Within r²SCAN+rVV10, tetragonal C$_{3}$H$_{2}$O$_{4}$ (space group P4$_{1}$2$_{1}$2, no. 92) is found to have a V$_{zz}$(H) of 2.62 ×10²¹ V/m², an EFG asymmetry (H) of 0.06, a size of the H NMR quadrupolar coupling C$_{Q}$ of 0.181 MHz and a frequency of the uppermost H NQR line of 0.138 MHz.